## Cs2Al2S3Br2 (space group #155)
DFT (PBE) results
volume of the unit cell (hexagonal axes): 1073 Å³
number of formula units Z: 3
volume per atom: 39.73 Å³

## Sc3GaN (space group #221)
DFT-LDA results
volume of the unit cell (Z = 1): 79.29 Å³